Calculated properties

With r²SCAN, we obtain for Y<sub>3</sub>Rh<sub>2</sub>Si<sub>4</sub> (C2/m) an Y 4d PDOS at E<sub>F</sub> (states/eV/Y atom) of 0.67, a Rh 4d PDOS at E<sub>F</sub> (states/eV/Rh atom) of 0.44 and a Si 3p PDOS at E<sub>F</sub> (states/eV/Si atom) of 0.23. Calculations on NiPd<sub>2</sub>Pt<sub>2</sub> (I4/mmm) with r²SCAN yield a Ni 3d PDOS at E<sub>F</sub> (states/eV/Ni atom) of 0.69, a Pd 4d PDOS at E<sub>F</sub> (states/eV/Pd atom) of 0.89 and a Pt 5d PDOS at E<sub>F</sub> (states/eV/Pt atom) of 0.63. Calculations on La5Fe2Al3 (Cmcm) with r²SCAN yield a La 5d PDOS at E<sub>F</sub> (states/eV/La atom) of 0.83, a La 4f PDOS at E<sub>F</sub> (states/eV/La atom) of 0.093, a Fe 3d PDOS at E<sub>F</sub> (states/eV/Fe atom) of 0.68 and an Al 3p PDOS at E<sub>F</sub> (states/eV/Al atom) of 0.39. Calculations on Ca3Cu7Si4 (C2/m) with r²SCAN yield a Ca 3d PDOS at E<sub>F</sub> (states/eV/Ca atom) of 0.32, a Cu 3d PDOS at E<sub>F</sub> (states/eV/Cu atom) of 0.085 and a Si 3p PDOS at E<sub>F</sub> (states/eV/Si atom) of 0.37. Calculations on Zr4Nb2Ga3N3 (C2/c) with r²SCAN yield a Zr 4d PDOS at E<sub>F</sub> (states/eV/Zr atom) of 0.59, a Nb 4d PDOS at E<sub>F</sub> (states/eV/Nb atom) of 0.87, a Ga 4s PDOS at E<sub>F</sub> (states/eV/Ga atom) of 0.019, a Ga 4p PDOS at E<sub>F</sub> (states/eV/Ga atom) of 0.20 and a N 2p PDOS at E<sub>F</sub> (states/eV/N atom) of 0.097. Calculations on Ta<sub>4</sub>Cr<sub>2</sub>Al<sub>3</sub>C<sub>3</sub> (C2/c) with r²SCAN yield a Ta 5d PDOS at E<sub>F</sub> (states/eV/Ta atom) of 0.39, a Cr 3d PDOS at E<sub>F</sub> (states/eV/Cr atom) of 0.73, an Al 3p PDOS at E<sub>F</sub> (states/eV/Al atom) of 0.11 and a C 2p PDOS at E<sub>F</sub> (states/eV/C atom) of 0.072. Calculations on ScPd<sub>4</sub>Au<sub>3</sub> (I4/mmm) with r²SCAN yield a Sc 3d PDOS at E<sub>F</sub> (states/eV/Sc atom) of 0.20, a Pd 4d PDOS at E<sub>F</sub> (states/eV/Pd atom) of 0.16 and an Au 5d PDOS at E<sub>F</sub> (states/eV/Au atom) of 0.098. With r²SCAN, we obtain for TaNb<sub>2</sub>Ru (P4/mmm) a Ta 5d PDOS at E<sub>F</sub> (states/eV/Ta atom) of 0.49, a Nb 4d PDOS at E<sub>F</sub> (states/eV/Nb atom) of 0.36 and a Ru 4d PDOS at E<sub>F</sub> (states/eV/Ru atom) of 0.34.